DFT-PBEsol gives ordered LuP0.75Sb0.25 [Cmmm] a density of states within about 0.2 eV of the Fermi level of 0.135 states/eV per atom, a shear modulus (Hill average) of 59.22 GPa, a Young's modulus (Hill average) of 144.8 GPa, a Poisson's ratio (Hill average) of 0.223, a longitudinal speed of sound in a polycrystal of 4.367 km/s and a transverse speed of sound in a polycrystal of 2.608 km/s.
WC gives Pd3Cu [P63/mmc] a density of states within about 0.2 eV of the Fermi level of 1.114 states/eV per atom.
DFT-PBEsol gives CeTaSbO [P4/nmm] a density of states within about 0.2 eV of the Fermi level of 1.722 states/eV per atom, a spin polarisation near the Fermi level of 87.29 %, a shear modulus (Hill average) of 56.61 GPa, a Young's modulus (Hill average) of 144.1 GPa, an elastic constant C11 of 170.3 GPa and an elastic constant C12 of 119.6 GPa.
DFT (r2SCAN) predicts that a sheet of WReSe4 has a density of states within about 0.2 eV of the Fermi level of 0.440 states/eV per atom.
rev-vdW-DF2 gives the (0 0 1) face of Ca3RhCu [Pmmn] (12.9 Å thick) a density of states within about 0.2 eV of the Fermi level of 0.418 states/eV per atom.
DFT-PBEsol predicts that MgPtNiIn [F-43m] has a density of states within about 0.2 eV of the Fermi level of 0.510 states/eV per atom and a mean Fermi velocity of 6.689 10⁵ m/s.
r2SCAN+rVV10 predicts that NbVPt2 [P4/mmm] has a density of states within about 0.2 eV of the Fermi level of 0.586 states/eV per atom and a mean Fermi velocity of 5.279 10⁵ m/s.
DFT (r2SCAN) predicts that Ni3Zn3Si [R-3m] (constrained to the Ni3Zn3Ga lattice) (remark: doubtful) has a density of states within about 0.2 eV of the Fermi level of 0.477 states/eV per atom.
DFT-PBEsol predicts that FePd2Ag [P4/mmm] has a density of states within about 0.2 eV of the Fermi level of 0.731 states/eV per atom, a mean Fermi velocity of 4.389 10⁵ m/s, a spin polarisation near the Fermi level of -58.53 %, a largest spin moment on one atom of 2.973 μB, a magnetocrystalline anisotropy (positive for an easy axis) of -0.043 meV/atom and a magnetocrystalline anisotropy per volume (positive for an easy axis) of -0.477 MJ/m³.
DFT-PBEsol predicts that TiRuIrGa [F-43m] has a density of states within about 0.2 eV of the Fermi level of 0.119 states/eV per atom, a shear modulus (Hill average) of 127.0 GPa, a Young's modulus (Hill average) of 326.0 GPa, an elastic constant C11 of 409.8 GPa, an elastic constant C12 of 172.2 GPa and an elastic constant C44 of 132.7 GPa.
DFT-PBEsol predicts that Sc3Au2Zn2Ge2 [Cm] has a density of states within about 0.2 eV of the Fermi level of 0.582 states/eV per atom, a shear modulus (Hill average) of 47.41 GPa, a Young's modulus (Hill average) of 123.3 GPa, a Poisson's ratio (Hill average) of 0.301, a longitudinal speed of sound in a polycrystal of 4.426 km/s and a transverse speed of sound in a polycrystal of 2.362 km/s.
WC predicts that NiLi3 [P4/mmm] (constrained to the NiAu3 lattice) has a density of states within about 0.2 eV of the Fermi level of 0.490 states/eV per atom and a mean Fermi velocity of 5.288 10⁵ m/s.
DFT-PBEsol predicts that B19 NbPt (under +4.5% shear between [001] and [100]) has a density of states within about 0.2 eV of the Fermi level of 0.835 states/eV per atom, a mean Fermi velocity of 4.025 10⁵ m/s, an energy relative to the unstrained cell of 11.82 meV/atom and a shear stress of 5.212 GPa.
DFT-PBEsol gives Co3Pt2Ni3 [R3m] a density of states within about 0.2 eV of the Fermi level of 1.131 states/eV per atom, a spin polarisation near the Fermi level of -69.47 % and a largest spin moment on one atom of 1.791 μB.
N12 gives ZrGa2-type TiAl2 (+2.25% biaxial strain parallel to (100), zero out-of-plane strain) a density of states within about 0.2 eV of the Fermi level of 0.446 states/eV per atom, an energy relative to the unstrained cell of 10.06 meV/atom and a mean in-plane stress, positive in tension of 4.795 GPa.
r2SCAN+D3(BJ) gives TiPt2Se3Te3 [P31m] (+2.4% biaxial strain parallel to (0001)) a density of states within about 0.2 eV of the Fermi level of 0.159 states/eV per atom, an energy relative to the unstrained cell of 8.067 meV/atom and a mean in-plane stress, positive in tension of 2.149 GPa.